We ran TM on CsTl2I3 (space group P-3m1, trigonal) and found that its hole mass (harmonic mean over directions) is 1.161 m_e.

When LiScZr2O6 (space group R3, rhombohedral) is calculated with GGA-PBEsol (remark: doubtful), the hole mass (harmonic mean over directions) is 2.957 m_e.

We ran GGA-PBEsol on Ga6AlN2P5 (space group Cm, monoclinic) and found that its hole mass (harmonic mean over directions) is 0.234 m_e.

We ran GAM on SrGa2H6 (space group R3m, rhombohedral) (remark: doubtful) and found that its hole mass (harmonic mean over directions) is 1.179 m_e.

When CsNa2TaSe3O (space group Cm, monoclinic) (at 3 GPa) is calculated with GGA-PBEsol, the hole mass (harmonic mean over directions) is 1.039 m_e.

When K3Sc3Se2STe3 (space group Cm, monoclinic) is calculated with LDA, the hole mass (harmonic mean over directions) is 0.286 m_e and the energy of mixing from KScSeTe and KScSTe in the R3m structure is 0.893 meV/atom.

We ran r²SCAN on CsLiZrF6 (space group P312) (+3% biaxial strain in the (0001) plane, other dimensions held) and found that its hole mass (harmonic mean over directions) is 3.010 m_e, its energy relative to the unstrained cell is 4.891 meV/atom and its mean in-plane stress, positive in tension is 1.752 GPa.

We ran LDA on RbK2Cu3Sb2 (space group R-3m, rhombohedral) and found that its hole mass (harmonic mean over directions) is 0.572 m_e.